DFT results

We ran r2SCAN on a pair made of Mg substituting for Si and O substituting for N in β-Si<sub>3</sub>N<sub>4</sub> (remark: the host may rearrange around Mg_Si–O_N(-3)) and found that its (-/3-) defect level above the top of the valence band is 4.86 eV.
We ran r2SCAN on Co substituting for Al in amorphous O<sub>0.6</sub>Al<sub>0.4</sub> (average over sites) (remark: the same calculation in HSE06 failed its lab check; a learned potential made the glass) and found that its (+/0) defect level above the top of the valence band is 0.06 eV, its (0/-) defect level above the top of the valence band is 1.64 eV and its (-/2-) defect level above the top of the valence band is 4.43 eV.
When H in an interstitial position in monoclinic K<sub>2</sub>TeI<sub>6</sub> [P2<sub>1</sub>/c] is calculated with r2SCAN+rVV10 with HSE06 band edges, the (+/0) defect level above the top of the valence band is 1.19 eV, the (+/0) defect level below the bottom of the conduction band is 0.98 eV, the (0/-) defect level above the top of the valence band is 1.47 eV and the (0/-) defect level below the bottom of the conduction band is 0.70 eV.
When Al on Sn's site in MgSnAsP [I212121] is calculated with HSE06 (remark: further charges may be stable), the (+/-) defect level above the top of the valence band is 0.08 eV and the (+/-) defect level below the bottom of the conduction band is 1.63 eV.
We ran r2SCAN with HSE06 band edges on interstitial Cu in hexagonal Li3P [P63/mmc] and found that its (+/0) defect level above the top of the valence band is 1.27 eV and its (+/0) defect level below the bottom of the conduction band is 0.04 eV.
We ran HSE06 on a Cu antisite on the Zn site in monoclinic Zn<sub>4</sub>Cu<sub>2</sub>Sr<sub>9</sub>O<sub>14</sub> [C2/m] (lattice site 4i, frac. coords [0.4, 0, 0.46]) (remark: further charges may be stable) and found that its (0/-) defect level above the top of the valence band is 2.21 eV and its (0/-) defect level below the bottom of the conduction band is 1.42 eV.
When Mg substituting for Y in scheelite-type VYO<sub>4</sub> [I4<sub>1</sub>/a] is calculated with HSE06 (remark: further charges may be stable), the (+/0) defect level above the top of the valence band is 0.01 eV, the (+/0) defect level below the bottom of the conduction band is 4.39 eV, the (0/-) defect level above the top of the valence band is 0.69 eV and the (0/-) defect level below the bottom of the conduction band is 3.71 eV.
When F substituting for Se in tetragonal Cd<sub>2</sub>HgMgSe<sub>4</sub> [I-42m] is calculated with r2SCAN+rVV10 with HSE06 band edges, the (+/-) defect level above the top of the valence band is 1.37 eV and the (+/-) defect level below the bottom of the conduction band is 0.24 eV.